MoZnSe4 (P2/c, no. 13) | DFT (PBEsol) | mean bond length between the Mo site and its 6 nearest neighbours 2.495 Å